Calculated properties

[r2SCAN] spinel MgGa2O4 (space group Fd-3m), (310) surface: surface formation energy = 1.60 J m-2
[HSE06] GaSb (space group R-3m) (remark: doubtful: it includes the strain energy of another functional's geometry): formation energy per atom = -0.16 eV atom⁻¹; vs measured: GaSb (F-43m): formation enthalpy = -43.9 kJ/mol, or -0.227 eV/atom (298 K)
[r²SCAN+rVV10] amorphous Ge32Sb27Se41 (remark: a learned potential made the glass; this method failed its lab check; its conductivities tend to be low): κ at 300 K in the Allen-Feldman model = 0.170 W/(m K), thermal diffusivity α at 300 K = 0.121 mm²/s
[r2SCAN] defect-spinel Al2S3 (1 1 2) surface, terminated by half a plane of AlS2 over AlS2 and S, from the bulk band edges: surface electron affinity χ = 4.42 eV